Au (space group C2/m, no. 12)
functional: PET-OMat-S (machine-learned potential)
conventional cell volume: 36.04 Å³
number of atoms in the cell: 2

MoTiN (space group Imma, no. 74)
functional: HSEsol
volume of the conventional unit cell: 138.4 Å³
number of atoms in the cell: 12

IrVNbTi (space group F-43m, no. 216)
functional: DFT (r2SCAN)
volume of the conventional unit cell (Z = 4): 238.7 Å³

KRbO (space group R-3m, no. 166)
functional: DFT-PBEsol
cell volume (hexagonal axes): 414.3 Å³
number of atoms in the cell: 18

HgNb2Ti4B10O2 (space group P-6m2, no. 187)
functional: DFT (r2SCAN)
unit cell volume: 191.9 Å³
number of formula units Z: 1
volume per atom: 10.10 Å³

ordered PtS1.5Se0.5 (space group P3m1, no. 156)
functional: rVV10
unit cell volume: 118.6 Å³
number of atoms in the cell: 6

Ni3MoP5 (space group Pmn21, no. 31)
functional: r²SCAN+rVV10
cell volume V: 236.7 Å³
number of formula units Z: 2

alpha-MnAs (space group P63/mmc, no. 194)
functional: SevenNet-0 (machine-learned potential)
unit cell volume: 62.69 Å³
number of formula units Z: 2